DFT results

When Ta0.74Zr0.21Si0.05O2.37 glass is calculated with r2SCAN (remark: a learned potential made the glass), the static relative permittivity is 17.122.